crystal  space group  system  method  remark  result
zinc-blende beryllium telluride  -  interstitial Cu atom, in the growth that favours it most  r2SCAN with HSE06 band edges  further charges may be stable  defect formation energy ΔH_D,q (q = +1, E_F = E_V) 0.67 eV; defect formation energy ΔH_D,q (q = -1, E_F = E_V) 5.16 eV
Bi2Pt2O7 (bismuth platinate)  Fd-3m, no. 227  Bi on the Pt site, in equilibrium with the phases into which the crystal would decompose  r2SCAN with HSE06 band edges  -  defect formation energy ΔH_D,q (q = -1, E_F = E_V) 2.14 eV
C28H20Br2HgN8O2  P-1, no. 2  F substituting for O, in equilibrium with the phases into which the crystal would decompose  r2SCAN+rVV10 with HSE06 band edges  further charges may be stable  defect formation energy ΔH_D,q (q = +1, E_F = E_V) 1.16 eV; defect formation energy ΔH_D,q (q = 0, E_F = E_V) 2.01 eV; defect formation energy ΔH_D,q (q = -1, E_F = E_V) 5.16 eV
AgNiSbS3  P212121, no. 19  Ag vacancy, in the growth that favours it most  r2SCAN with HSE06 band edges  further charges may be stable  defect formation energy ΔH_D,q (q = 0, E_F = E_V) 1.26 eV; defect formation energy ΔH_D,q (q = -1, E_F = E_V) 1.33 eV
Na2Ga2GeO6  C2/m, no. 12  Ga on the Na site, in the growth that favours it most  r2SCAN with HSE06 band edges  further charges may be stable  defect formation energy ΔH_D,q (q = +2, E_F = E_V) -3.93 eV; defect formation energy ΔH_D,q (q = 0, E_F = E_V) 2.83 eV
Tm4O4(BO3)Cl  P21/c, no. 14  Mg substituting for Tm, site 4e at 0.32 0.61 0.78, in the growth that favours it most  r2SCAN with HSE06 band edges  further charges may be stable  defect formation energy ΔH_D,q (q = +2, E_F = E_V) 0.74 eV; defect formation energy ΔH_D,q (q = +1, E_F = E_V) 1.30 eV; defect formation energy ΔH_D,q (q = 0, E_F = E_V) 1.85 eV; defect formation energy ΔH_D,q (q = -1, E_F = E_V) 3.37 eV
YScSe3  C2/m  Zr on Y's site, in the growth that favours it most  r2SCAN+rVV10 with HSE06 band edges  -  defect formation energy ΔH_D,q (q = +1, E_F = E_V) -1.08 eV; defect formation energy ΔH_D,q (q = 0, E_F = E_V) 0.21 eV; defect formation energy ΔH_D,q (q = -1, E_F = E_V) 1.90 eV
CaInF5  C2/c, no. 15  Sm substituting for Ca, in the growth that favours it most  r2SCAN with HSE06 band edges  -  defect formation energy ΔH_D,q (q = +1, E_F = E_V) -4.87 eV; defect formation energy ΔH_D,q (q = 0, E_F = E_V) 0.73 eV; defect formation energy ΔH_D,q (q = -1, E_F = E_V) 7.41 eV